Formula & Space group & Case & Theory & Result \\
\hline
BaPtGaSn$_2$ intermetallic & I4mm & - & GGA-PBEsol & heat of formation -0.7 eV atom⁻¹ \\
Cd$_2$Sn$_2$As$_3$P & C2 & - & HSE & calculated band-gap energy 0.5 eV \\
PdGa$_2$Al$_8$ intermetallic & C2/m & - & r²SCAN & heat of formation -0.1 eV atom⁻¹ \\
VWFe & P4/nmm & - & r²SCAN & CIELAB lightness L* 80; colour parameter a* 0.00; CIE 1976 b* coordinate -3; colour coordinate C* (CIELAB) 3 \\
Tl(0001)/YSi(111) & - & - & r2SCAN+rVV10 & interface separation energy 1.13 J/m2; work of adhesion (lesser of the work of separation and twice the metal surface energy) 0.94 J/m2; Young's contact angle 0 deg; interfacial distance 2.51 Å \\
barium nickel bismuth nitride (Ba$_2$NiBiN) & P4/mmm & - & r2SCAN+rVV10 & magnitude of e²qQ/h at the Ni site 1.54 MHz; highest zero-field quadrupole resonance frequency of the Ni nuclei 0.768 MHz; principal component of the electric field gradient at the bismuth site 84.1 ×10²¹ V/m²; asymmetry parameter of the electric field gradient at Bi 0.00; magnitude of e²qQ/h at the Bi site 858 MHz; highest zero-field quadrupole resonance frequency of the Bi nuclei 143 MHz \\
LiCa$_7$Ge$_3$H$_3$ & Pnma & $\mathrm{N_{Ge}}$, direct coordinates 0.39 0.25 0.42, Wyckoff symbol 4c & r2SCAN with HSE06 band edges & number of unpaired electrons (q = +1) 0.00; number of unpaired electrons (q = 0) 1 \\
tantalum nitride (Ta$_4$N$_5$) & I4/m & -3% strain applied along the [100] axis & GGA-PBEsol & average DOS within approximately ±0.2 eV of the Fermi level 0.170 states/eV per atom; E$_{strain}$ 17.87 meV/atom; axial stress under uniaxial loading (tensile positive) -17.47 GPa \\
MoMnB2 & Amm2 & - & r²SCAN & net magnetic moment μ 0.0 Bohr magnetons per atom \\
aluminum iridium chromium oxide (Al$_2$IrCrO$_8$) & Cmmm & in the Sc$_2$IrCrO$_8$ lattice & r²SCAN & average nearest-neighbor distance 1.979 Å; average nearest-neighbor distance at the 6-coordinate Al site 2.024 Å \\
scandium indium oxide (Sc$_4$In$_2$O$_9$) & P$\bar{3}$c1 & electron transport & HSE06 with spin–orbit coupling & (S²σ/τ)_max at T = 300 K 2.8 ×10¹⁰ W/(m K² s); (S²σ/τ)_max at T = 600 K 7.9 ×10¹⁰ W/(m K² s); (S²σ/τ)_max at T = 900 K 14 ×10¹⁰ W/(m K² s) \\
GeSi3O8 & P2/m & - & r²SCAN & unit-cell parameter a 4.236 Å; unit cell dimension b 2.724 Å; unit-cell parameter c 8.495 Å; theoretical density 4.825 g/cm3; average nearest-neighbor distance 1.786 Å; angle β between the conventional lattice vectors a and c 90.25 deg \\